Calculated properties

monoclinic CrTaO4 (P21/c, no. 14) | r2SCAN+U | maximum local spin magnetic moment μ_spin within a sphere 2.46 μB | stabilization energy of the best altermagnetic state over the best competing magnetic state -11 meV per magnetic atom
tetragonal Hf4VZn3 (P4/mmm, no. 123) | r²SCAN | maximum local spin magnetic moment μ_spin within a sphere 2.21 μB
tetragonal MnPaNSe2 (P4/nmm, no. 129) | r²SCAN | maximum local spin magnetic moment μ_spin within a sphere 4.35 μB
triclinic Mg2MnAsO6 (P1, no. 1) | r2SCAN+U | maximum local spin magnetic moment μ_spin within a sphere 3.32 μB
monoclinic Y5Co (C2/m, no. 12) | r²SCAN | maximum local spin magnetic moment μ_spin within a sphere 1.58 μB
2H-CrSe2 | r2SCAN+rVV10 | maximum local spin magnetic moment μ_spin within a sphere 2.17 μB
monoclinic Rb2Rh2NpS6 (C2/m, no. 12) | r²SCAN | maximum local spin magnetic moment μ_spin within a sphere 2.89 μB
TlMgMnTe3 (P21/m) | r2SCAN+rVV10 | maximum local spin magnetic moment μ_spin within a sphere 4.07 μB
monoclinic PaVO4F (C2/m, no. 12) | r²SCAN | maximum local spin magnetic moment μ_spin within a sphere 0.63 μB
rhombohedral Cu3Cr8GeS16 (R3m, no. 160) | r²SCAN | maximum local spin magnetic moment μ_spin within a sphere 2.75 μB
CrRu2Ir (Pnma) | r²SCAN | maximum local spin magnetic moment μ_spin within a sphere 2.12 μB | average spin splitting in the highest 1 eV of occupied states 0.028 eV | average spin splitting within 1 eV above the conduction band minimum 0.026 eV | stabilization energy of the best altermagnetic state over the best competing magnetic state 15 meV per magnetic atom
Ta5Fe4P4 (I4/m) | r²SCAN | maximum local spin magnetic moment μ_spin within a sphere 2.18 μB | stabilization energy of the best altermagnetic state over the best competing magnetic state -200 meV per magnetic atom
monoclinic KCoMnCl5 (C2/c, no. 15) | r2SCAN+U+rVV10 | maximum local spin magnetic moment μ_spin within a sphere 4.43 μB | stabilization energy of the best altermagnetic state over the best competing magnetic state -6.4 meV per magnetic atom
tetragonal Mn2NiIr (I-4m2, no. 119) | r²SCAN | maximum local spin magnetic moment μ_spin within a sphere 3.61 μB
cubic HfNbMn4 (F-43m, no. 216) | r²SCAN | maximum local spin magnetic moment μ_spin within a sphere 3.13 μB | stabilization energy of the best altermagnetic state over the best competing magnetic state -15 meV per magnetic atom
monoclinic MnPd8Ge2 (Cm, no. 8) | r²SCAN | maximum local spin magnetic moment μ_spin within a sphere 4.17 μB
monoclinic Al2VCl8 (C2/c, no. 15) | r2SCAN+U+rVV10 | maximum local spin magnetic moment μ_spin within a sphere 2.50 μB
orthorhombic Co6Ga5Al (Cmmm, no. 65) | r²SCAN | maximum local spin magnetic moment μ_spin within a sphere 0.70 μB
monoclinic KGdSiS4 (P21, no. 4) | r2SCAN+rVV10 | maximum local spin magnetic moment μ_spin within a sphere 6.98 μB | average spin splitting in the highest 1 eV of occupied states 0.010 eV | average spin splitting within 1 eV above the conduction band minimum 0.004 eV | stabilization energy of the best altermagnetic state over the best competing magnetic state 0.0 meV per magnetic atom
monoclinic US2Br2 (C2/m, no. 12) | r2SCAN+rVV10 | maximum local spin magnetic moment μ_spin within a sphere 1.95 μB
tetragonal MgMnSn4 (I4/mcm, no. 140) | r²SCAN | maximum local spin magnetic moment μ_spin within a sphere 3.63 μB
Gd2SCl4 (C2/c) | r²SCAN | maximum local spin magnetic moment μ_spin within a sphere 6.97 μB | stabilization energy of the best altermagnetic state over the best competing magnetic state -0.4 meV per magnetic atom
hexagonal TiCr2AlC2 (P63/mmc, no. 194) | r²SCAN | maximum local spin magnetic moment μ_spin within a sphere 1.56 μB | stabilization energy of the best altermagnetic state over the best competing magnetic state -72 meV per magnetic atom
tetragonal Y2FePt4Si3 (P-4m2, no. 115) | r²SCAN | maximum local spin magnetic moment μ_spin within a sphere 3.04 μB
cubic Sc7Sn (Fm-3m, no. 225) | r²SCAN | maximum local spin magnetic moment μ_spin within a sphere 0.49 μB
monoclinic AgIrF5 (C2/c, no. 15) | r²SCAN | maximum local spin magnetic moment μ_spin within a sphere 0.46 μB | stabilization energy of the best altermagnetic state over the best competing magnetic state -2.9 meV per magnetic atom
orthorhombic Ti6TaSn (Amm2, no. 38) | r²SCAN | maximum local spin magnetic moment μ_spin within a sphere 0.37 μB
CrPd7Cu4 (C2/m) | r²SCAN | maximum local spin magnetic moment μ_spin within a sphere 3.12 μB
trigonal AgIrTeO6 (P-31c, no. 163) | r²SCAN | maximum local spin magnetic moment μ_spin within a sphere 0.69 μB
monoclinic NaCo3(HPO4)2(PO4) (C2/c, no. 15) | r2SCAN+U | maximum local spin magnetic moment μ_spin within a sphere 2.67 μB | average spin splitting in the highest 1 eV of occupied states 0.017 eV | average spin splitting within 1 eV above the conduction band minimum 0.001 eV | stabilization energy of the best altermagnetic state over the best competing magnetic state 0.0 meV per magnetic atom
(H3O)Cr(H5O2)F5·2H2O (Pc) | r2SCAN+U+rVV10 | maximum local spin magnetic moment μ_spin within a sphere 2.39 μB | stabilization energy of the best altermagnetic state over the best competing magnetic state -17 meV per magnetic atom
tetragonal Pd(BF4)F (P4/n, no. 85) | r²SCAN | maximum local spin magnetic moment μ_spin within a sphere 1.35 μB